Calculated properties

r2SCAN+SOC predicts that NiPdPt [No. 63] has a nickel orbital moment m_orb for S ∥ c of 0.025 Bohr magnetons, a palladium orbital moment m_orb for S ∥ c of 0.015 Bohr magnetons, a platinum orbital moment m_orb for S ∥ c of 0.097 Bohr magnetons, a Ni orbital magnetic moment (spin quantization axis along b) of 0.008 Bohr magnetons, a Pd orbital magnetic moment (spin quantization axis along b) of 0.012 Bohr magnetons and a Pt orbital magnetic moment (spin quantization axis along b) of 0.097 Bohr magnetons.
r2SCAN+SOC gives Mn4GeAs3 [No. 25] a germanium orbital moment m_orb for S ∥ c of -0.002 Bohr magnetons and an orbital moment of Ge for a-axis magnetisation of -0.002 Bohr magnetons.